Q: What does r2SCAN meta-GGA give for YAgCr2O6 (No. 31) (remark: another spin order may be lower)?
A: The total magnetic moment per formula unit is 4.0 μB.

Q: What does HSEsol give for KAlS2 (No. 15)?
A: The total magnetic moment per formula unit is 0.00 μB.

Task: estimate the r2SCAN meta-GGA result for Ba3Ce4O9 (No. 146).
Answer: net magnetic moment per formula unit 4.0 μB

Q: What does DFT-LDA give for mullite-type Bi2Fe4O9 (remark: in its own antiferromagnetic order)?
A: The total spin moment is 0.00 μB per formula unit.

Q: What does r2SCAN meta-GGA give for AgGaSnF7 (No. 74)?
A: The magnetic moment is 0.00 μB per formula unit.

Q: What does r2SCAN meta-GGA give for La3Al2 (No. 136) (remark: the magnetic order is undecided)?
A: The net moment is 0.00 μB/formula unit.

Task: estimate the PBEsol+SOC result for CrNi6Si (No. 123) (remark: other calculations of this phase find no net moment).
Answer: net moment 1.85 μB/formula unit

Task: estimate the r2SCAN meta-GGA result for Cu2PO4 (No. 2).
Answer: net moment per formula unit 0.06 μB